Computed values

## wurtzite GaN (P63mc), Li on Ga's site next to P on N's site
r²SCAN results
remark: Li_Ga–P_N can rearrange into a lower defect
minimum energy found with respect to the nearest pair for charge -2 and defect–defect distance 3.23 Å: 0.08 eV
minimum energy found with respect to the nearest pair for charge -2 and defect–defect distance 3.73 Å: 0.17 eV
minimum energy found with respect to the nearest pair for charge -2 and defect–defect distance 3.74 Å: 0.20 eV
minimum energy found with respect to the nearest pair for charge -2 and defect–defect distance 4.54 Å: 0.18 eV

## wurtzite AlN (P63mc), Ga–B defect pair (Ga_Al–B_Al)
r²SCAN results
minimum energy found with respect to the nearest pair for charge 0 and defect–defect distance 4.37 Å: 0.08 eV

## β-Ga2O3 (C2/m), S–N defect pair (S_O–N_O)
r²SCAN results
minimum energy found with respect to the nearest pair for charge -1 and defect–defect distance 4.01 Å: -0.07 eV
minimum energy found with respect to the nearest pair for charge -1 and defect–defect distance 4.41 Å: 0.04 eV

## monoclinic HfO2 (P21/c), Nb–Lu defect pair (Nb_Hf–Lu_Hf)
r²SCAN results
minimum energy found with respect to the nearest pair for charge 0 and defect–defect distance 4.54 Å: 0.17 eV

## zinc-blende ZnS, vacancy–Na defect pair (V_Zn–Na_Zn)
r²SCAN results
remark: Na_Zn–v_Zn can rearrange into a lower defect
minimum energy found with respect to the nearest pair for charge -3 and defect–defect distance 5.39 Å: -0.32 eV

## diamond cubic Si (Fd-3m), Sb–In defect pair (Sb_Si–In_Si)
r²SCAN results
minimum energy found with respect to the nearest pair for charge 0 and defect–defect distance 3.85 Å: 0.32 eV
minimum energy found with respect to the nearest pair for charge 0 and defect–defect distance 4.52 Å: 0.31 eV
minimum energy found with respect to the nearest pair for charge 0 and defect–defect distance 5.45 Å: 0.37 eV

## cubic Y2O3, Ge–Ca defect pair (Ge_Y–Ca_Y)
r²SCAN results
minimum energy found with respect to the nearest pair for charge 0 and defect–defect distance 5.31 Å: 0.21 eV
minimum energy found with respect to the nearest pair for charge 0 and defect–defect distance 5.35 Å: 0.23 eV